r²SCAN with hybrid band edges gives an a-Hf0.8Al0.2O1.9 gate dielectric on Ge (remark: a learned potential made the glass; this method failed its lab check) an electron barrier of 2.818 eV and a hole barrier of 2.953 eV. r²SCAN+rVV10 with HSE06 band edges gives SrBi2Ta2O9 (100) [Cmc21] contacted by PaAs2 (001) [P4/nmm] (remark: this method failed a lab check: a barrier's change between two metals on one substrate) an electron barrier of 0.304 eV and a hole barrier of 3.43 eV. r²SCAN+rVV10 with HSE06 band edges gives YF3 (111) with a CuZn (110) overlayer an electron barrier of 4.23 eV. r²SCAN+rVV10 with HSE06 band edges gives ZnTiO3 (10-14) [R-3] contacted by Pb (100) [Fm-3m] (remark: this method failed a lab check: a barrier's change between two metals on one substrate) an electron barrier of 0.865 eV and a hole barrier of 3.90 eV. r²SCAN+rVV10 with HSE06 band edges gives R-3m PtCoO2(11-20) on P42/mnm MgSb2O6(100) (remark: this method failed a lab check: a barrier's change between two metals on one substrate) an electron barrier of 0.819 eV and a hole barrier of 2.45 eV. r²SCAN+rVV10 with HSE06 band edges predicts that P6/mmm YGa2(11-20) on Pnma SrCaSi(001) (remark: this method failed a lab check: a barrier's change between two metals on one substrate) has an electron barrier of 0.67 eV and a hole barrier of 0.17 eV. r²SCAN+rVV10 with HSE06 band edges gives KNO3 (11-20) [R3m] contacted by Fe2B (101) [I4/mcm] (remark: this method failed a lab check: a barrier's change between two metals on one substrate) an electron barrier of 0.82 eV and a hole barrier of 4.23 eV. r²SCAN with HSE06 band edges gives the Li/Si (100) contact an electron barrier of -0.01 eV and a hole barrier of 1.12 eV. r²SCAN+rVV10 with HSE06 band edges predicts that monolayer MoS2/Cd (0001) (remark: this method failed a lab check: a barrier's change between two contacts, against spectra) has an electron barrier of 0.227 eV and a hole barrier of 1.851 eV. r²SCAN with HSE06 band edges predicts that the Dy/SiGe (110) contact (remark: 4f levels left out) has an electron barrier of 0.73 eV and a hole barrier of 0.31 eV. r²SCAN with HSE06 band edges gives the In/GaN (0001) contact (remark: this method failed its lab check) an electron barrier of 1.01 eV and a hole barrier of 2.14 eV. r²SCAN+rVV10 with HSE06 band edges gives AlInN2 (100) [Pmc21] [wurtzite (11-20)] contacted by TaSb2 (001) [C2/m], lattice match 2 (remark: this method failed a lab check: a barrier's change between two metals on one substrate) an electron barrier of 0.301 eV and a hole barrier of 2.21 eV. r²SCAN with HSE06 band edges predicts that the MgEr/Cd2SeTe (001) contact (remark: this method failed its lab check; 4f levels left out) has an electron barrier of -0.25 eV and a hole barrier of 1.35 eV. r²SCAN with HSE06 band edges gives the Nb3Pt/CdS (0001) contact (remark: this method failed its lab check) an electron barrier of 0.01 eV and a hole barrier of 2.15 eV. r²SCAN with hybrid band edges predicts that an a-Hf0.7Si0.3O2 gate dielectric on InGaAs2 (remark: a learned potential made the glass; this method failed its lab check) has an electron barrier of 3.303 eV and a hole barrier of 3.077 eV. r²SCAN+rVV10 with HSE06 band edges predicts that Cu2MgSiS4 (010) [Pmn21] contacted by Au (110) [Fm-3m] (remark: this method failed a lab check: a barrier's change between two metals on one substrate) has an electron barrier of 1.88 eV and a hole barrier of 1.22 eV.